Calculated properties

LAK gives Hf3NbC2N2 (Cmmm) a D(E) averaged from about 0.2 eV below to about 0.2 eV above EF of 0.284 states/eV per atom. PBEsol+U gives CaCo2Ge2 (I4/mmm) a D(E) averaged from about 0.2 eV below to about 0.2 eV above EF of 0.455 states/eV per atom. mBEEF gives InTeS(010) surface (Cmcm) (t_film = 13.8 Å) a D(E) averaged from about 0.2 eV below to about 0.2 eV above EF of 0.625 states/eV per atom. GGA-PBEsol predicts that Gd2MoO2 (I4/mmm) (in the Gd2BiO2 lattice) has a D(E) averaged from about 0.2 eV below to about 0.2 eV above EF of 0.925 states/eV per atom, a near-EF spin polarization of -77.40 % and a max. atomic spin moment ms of 6.787 Bohr magnetons. LAK predicts that Ta2CuAs4 (P-4m2) (in the Zr2CuAs4 lattice) has a D(E) averaged from about 0.2 eV below to about 0.2 eV above EF of 0.358 states/eV per atom. GGA-PBEsol predicts that Cr5Al(101) surface (P4/mmm) (t_film = 8.2 Å) (remark: doubtful) has a D(E) averaged from about 0.2 eV below to about 0.2 eV above EF of 0.885 states/eV per atom, a near-EF spin polarization of 9.78 % and a max. atomic spin moment ms of 2.301 Bohr magnetons. LDA predicts that Ag4Cd (Immm) has a D(E) averaged from about 0.2 eV below to about 0.2 eV above EF of 0.280 states/eV per atom. SG4 gives beta′-TaRu (-1.5% strain applied along the [001] axis) a D(E) averaged from about 0.2 eV below to about 0.2 eV above EF of 0.985 states/eV per atom, an average Fermi velocity of 4.794 10⁵ m/s, a strain energy per atom of 2.208 meV/atom and an axial stress under uniaxial loading (tensile positive) of -3.146 GPa.